Simulation summary

* AlB2-type NbB2 [P6/mmm], at 600 K: r2SCAN 100 × F_cubic/F_harmonic at classical thermal displacements 19, percentage of the inverse lifetime of heat-carrying phonons due to four-phonon collisions 14, percentage contribution of tunneling to thermal conductivity 1
* LaZn2PN4 [I-42m], at 600 K: r2SCAN 100 × F_cubic/F_harmonic at classical thermal displacements 18, percentage of the inverse lifetime of heat-carrying phonons due to four-phonon collisions 10, percentage contribution of tunneling to thermal conductivity 9
* ScPS4 [P-1], at 600 K: r²SCAN+rVV10 100 × F_cubic/F_harmonic at classical thermal displacements 23, percentage of the inverse lifetime of heat-carrying phonons due to four-phonon collisions 12, percentage contribution of tunneling to thermal conductivity 14
* D019 Mn3Ge, at 300 K: r2SCAN 100 × F_cubic/F_harmonic at classical thermal displacements 16, percentage of the inverse lifetime of heat-carrying phonons due to four-phonon collisions 12, percentage contribution of tunneling to thermal conductivity 6
* TaMnFeGe [F-43m], at 300 K: r2SCAN 100 × F_cubic/F_harmonic at classical thermal displacements 10, percentage of the inverse lifetime of heat-carrying phonons due to four-phonon collisions 3, percentage contribution of tunneling to thermal conductivity 0.00
* Zn3FeCr8S16 [R3m], at 300 K: r2SCAN 100 × F_cubic/F_harmonic at classical thermal displacements 17, percentage of the inverse lifetime of heat-carrying phonons due to four-phonon collisions 8, percentage contribution of tunneling to thermal conductivity 3
* Zr2RuPdSb2 [I-42d], at 600 K: r2SCAN 100 × F_cubic/F_harmonic at classical thermal displacements 18, percentage of the inverse lifetime of heat-carrying phonons due to four-phonon collisions 8, percentage contribution of tunneling to thermal conductivity 6
* NiFe2(PO4)3 [R-3c], at 600 K: r²SCAN+U 100 × F_cubic/F_harmonic at classical thermal displacements 23, percentage of the inverse lifetime of heat-carrying phonons due to four-phonon collisions 28, percentage contribution of tunneling to thermal conductivity 50
* orthorhombic BaSi2, at 600 K: r2SCAN 100 × F_cubic/F_harmonic at classical thermal displacements 28, percentage of the inverse lifetime of heat-carrying phonons due to four-phonon collisions 9, percentage contribution of tunneling to thermal conductivity 18
* AgCrTiS4 [I2_12_12_1], at 300 K: r2SCAN 100 × F_cubic/F_harmonic at classical thermal displacements 19, percentage of the inverse lifetime of heat-carrying phonons due to four-phonon collisions 13, percentage contribution of tunneling to thermal conductivity 13
* MgSc2O4 [Fd-3m], at 300 K: r2SCAN 100 × F_cubic/F_harmonic at classical thermal displacements 14, percentage of the inverse lifetime of heat-carrying phonons due to four-phonon collisions 3, percentage contribution of tunneling to thermal conductivity 3
* Rb3BS3 [P2_1/c], at 300 K: r²SCAN+rVV10 100 × F_cubic/F_harmonic at classical thermal displacements 20, percentage of the inverse lifetime of heat-carrying phonons due to four-phonon collisions 14, percentage contribution of tunneling to thermal conductivity 40
* ordered SnSe0.5S0.5 [P2_1/m], at 300 K: r²SCAN+rVV10 100 × F_cubic/F_harmonic at classical thermal displacements 23, percentage of the inverse lifetime of heat-carrying phonons due to four-phonon collisions 13, percentage contribution of tunneling to thermal conductivity 5
* CuMg2V2O8 [P21/c], at 600 K: r2SCAN 100 × F_cubic/F_harmonic at classical thermal displacements 22, percentage of the inverse lifetime of heat-carrying phonons due to four-phonon collisions 12, percentage contribution of tunneling to thermal conductivity 21
* La2MnTiO6 [P2_1/c], at 600 K: r²SCAN+U 100 × F_cubic/F_harmonic at classical thermal displacements 21, percentage of the inverse lifetime of heat-carrying phonons due to four-phonon collisions 11, percentage contribution of tunneling to thermal conductivity 33
* Gd2Si2O7 [P2_1/c], at 600 K: r2SCAN 100 × F_cubic/F_harmonic at classical thermal displacements 19, percentage of the inverse lifetime of heat-carrying phonons due to four-phonon collisions 21, percentage contribution of tunneling to thermal conductivity 23
* pyrochlore Hg2Ni2OF6, at 300 K: r²SCAN+U 100 × F_cubic/F_harmonic at classical thermal displacements 20, percentage of the inverse lifetime of heat-carrying phonons due to four-phonon collisions 12, percentage contribution of tunneling to thermal conductivity 18
* NdTiO3 [Pnma], at 300 K: r²SCAN+U 100 × F_cubic/F_harmonic at classical thermal displacements 15, percentage of the inverse lifetime of heat-carrying phonons due to four-phonon collisions 4, percentage contribution of tunneling to thermal conductivity 9
* Al2Se3 [Cc], at 300 K: r2SCAN 100 × F_cubic/F_harmonic at classical thermal displacements 17, percentage of the inverse lifetime of heat-carrying phonons due to four-phonon collisions 12, percentage contribution of tunneling to thermal conductivity 2
* monoclinic FeNbO4 [P2/c], at 300 K: r²SCAN+U 100 × F_cubic/F_harmonic at classical thermal displacements 14, percentage of the inverse lifetime of heat-carrying phonons due to four-phonon collisions 4, percentage contribution of tunneling to thermal conductivity 7
* BaAgScS3 [P2_1/m], at 300 K: r2SCAN 100 × F_cubic/F_harmonic at classical thermal displacements 20, percentage of the inverse lifetime of heat-carrying phonons due to four-phonon collisions 16, percentage contribution of tunneling to thermal conductivity 14
* FrCaH3 [Pm-3m], at 300 K: r2SCAN 100 × F_cubic/F_harmonic at classical thermal displacements 21, percentage of the inverse lifetime of heat-carrying phonons due to four-phonon collisions 8, percentage contribution of tunneling to thermal conductivity 4
* Sr3CoRhO6 [C2/c], at 300 K: r²SCAN+U 100 × F_cubic/F_harmonic at classical thermal displacements 15, percentage of the inverse lifetime of heat-carrying phonons due to four-phonon collisions 18, percentage contribution of tunneling to thermal conductivity 25
* NbS2Br2 [P-1], at 300 K: r²SCAN+rVV10 100 × F_cubic/F_harmonic at classical thermal displacements 15, percentage of the inverse lifetime of heat-carrying phonons due to four-phonon collisions 5, percentage contribution of tunneling to thermal conductivity 2
* InAl2F9 [P321], at 300 K: r2SCAN 100 × F_cubic/F_harmonic at classical thermal displacements 17, percentage of the inverse lifetime of heat-carrying phonons due to four-phonon collisions 10, percentage contribution of tunneling to thermal conductivity 12
* Sn3TeSe8 [R-3m], at 300 K: r²SCAN+rVV10 100 × F_cubic/F_harmonic at classical thermal displacements 18, percentage of the inverse lifetime of heat-carrying phonons due to four-phonon collisions 5, percentage contribution of tunneling to thermal conductivity 6
* LaOS [Cmce], at 600 K: r2SCAN 100 × F_cubic/F_harmonic at classical thermal displacements 23, percentage of the inverse lifetime of heat-carrying phonons due to four-phonon collisions 10, percentage contribution of tunneling to thermal conductivity 11
* AgMgP2O7 [C2], at 300 K: r2SCAN 100 × F_cubic/F_harmonic at classical thermal displacements 13, percentage of the inverse lifetime of heat-carrying phonons due to four-phonon collisions 18, percentage contribution of tunneling to thermal conductivity 10
* MgTiNi2Bi2 [I-42d], at 300 K: r2SCAN 100 × F_cubic/F_harmonic at classical thermal displacements 16, percentage of the inverse lifetime of heat-carrying phonons due to four-phonon collisions 5, percentage contribution of tunneling to thermal conductivity 2
* perovskite NaSbO3 [Pnma], at 300 K: r2SCAN 100 × F_cubic/F_harmonic at classical thermal displacements 15, percentage of the inverse lifetime of heat-carrying phonons due to four-phonon collisions 12, percentage contribution of tunneling to thermal conductivity 7
* Ca2ZnAsN [P2_1/m], at 600 K: r2SCAN 100 × F_cubic/F_harmonic at classical thermal displacements 27, percentage of the inverse lifetime of heat-carrying phonons due to four-phonon collisions 10, percentage contribution of tunneling to thermal conductivity 12
* ZnMnIrO6 [P-31c], at 300 K: r²SCAN+U 100 × F_cubic/F_harmonic at classical thermal displacements 13, percentage of the inverse lifetime of heat-carrying phonons due to four-phonon collisions 8, percentage contribution of tunneling to thermal conductivity 3